DFT results

CuSnSb2 (I-42d) by r2SCAN+rVV10 => mean Bader basin volume (Cu) 18.2 Å³, mean Bader basin volume (Sn) 30.1 Å³, mean Bader basin volume (Sb) 34.0 Å³
Mn3B2 (P4/mbm) by r2SCAN => mean Bader basin volume (Mn) 9.2 Å³, mean Bader basin volume (B) 8.3 Å³
B2 Cr1 Mn5 W2 (P4/mbm) by r2SCAN => mean Bader basin volume (W) 15.2 Å³, mean Bader basin volume (Cr) 11.2 Å³, mean Bader basin volume (Mn) 10.5 Å³, mean Bader basin volume (B) 9.0 Å³
SrAuIn6 (P4/mmm) by r2SCAN => mean Bader basin volume (Sr) 22.7 Å³, mean Bader basin volume (Au) 26.6 Å³, mean Bader basin volume (In) 27.7 Å³
Cu1 La1 O2 (P63/mmc) by r2SCAN => mean Bader basin volume (La) 19.6 Å³, mean Bader basin volume (Cu) 22.4 Å³, mean Bader basin volume (O) 15.2 Å³
C15H10CdO6 (P2/c) by r2SCAN+rVV10 => mean Bader basin volume (Cd) 14.9 Å³, mean Bader basin volume (H) 5.0 Å³, mean Bader basin volume (C) 9.5 Å³, mean Bader basin volume (O) 16.6 Å³
Cl6 In1 K2 Pu1 (P21/c) by r2SCAN+U => mean Bader basin volume (K) 22.4 Å³, mean Bader basin volume (In) 31.6 Å³, mean Bader basin volume (Pu) 20.5 Å³, mean Bader basin volume (Cl) 36.7 Å³
Eu1 Ga1 Pt1 (Pnma) by r2SCAN => mean Bader basin volume (Eu) 18.8 Å³, mean Bader basin volume (Pt) 26.9 Å³, mean Bader basin volume (Ga) 16.6 Å³
Cl6 Sb1 Tl1 Zn1 (P312) by r2SCAN+rVV10 => mean Bader basin volume (Tl) 32.8 Å³, mean Bader basin volume (Zn) 10.4 Å³, mean Bader basin volume (Sb) 18.8 Å³, mean Bader basin volume (Cl) 31.9 Å³
YbCr2Al20 (Fd-3m) by r2SCAN => mean Bader basin volume (Yb) 15.8 Å³, mean Bader basin volume (Cr) 19.1 Å³, mean Bader basin volume (Al) 15.7 Å³
B1 Mn1 V1 (P-62m) by r2SCAN => mean Bader basin volume (V) 8.5 Å³, mean Bader basin volume (Mn) 10.2 Å³, mean Bader basin volume (B) 9.5 Å³
In8 Pt1 Y2 (P4/mmm) by r2SCAN => mean Bader basin volume (Y) 17.2 Å³, mean Bader basin volume (Pt) 24.9 Å³, mean Bader basin volume (In) 25.3 Å³